First-principles data

We ran r2SCAN on Ca4ZnO5 [I4] and found that its powder SHG coefficient is 1.39 pm/V, its d_max for E(2ω) ∥ E(ω) is 3.37 pm/V and its Miller's rule coefficient Δ is 0.065 pm/V.

We ran r2SCAN on MgAl2TeSe3 [P1] and found that its powder SHG coefficient is 11.7 pm/V, its d_max for E(2ω) ∥ E(ω) is 18.8 pm/V and its Miller's rule coefficient Δ is 0.143 pm/V.

When trigonal Se is calculated with r2SCAN, the powder SHG coefficient is 129 pm/V, the d_max for E(2ω) ∥ E(ω) is 187 pm/V and the Miller's rule coefficient Δ is 0.142 pm/V.

We ran r2SCAN on wurtzite LaN [P63mc] and found that its powder SHG coefficient is 16.9 pm/V, its d_max for E(2ω) ∥ E(ω) is 34.7 pm/V and its Miller's rule coefficient Δ is 0.099 pm/V.